{"formula": "Au2Ca3Pt7", "sg": "R-3m, no. 166", "xc": "r²SCAN", "colour CIELAB (L*)": 82, "colour CIELAB (a*)": 1, "colour CIELAB (b*)": 6, "colour CIELAB (C*)": 6}